First-principles data

DFT-r2SCAN predicts that tetragonal CaSc2F8 in I-42m has an E_form of -4.2 eV/atom.

OFR2 gives CrAs2 in Pa-3 an E_form of 0.0 eV/atom.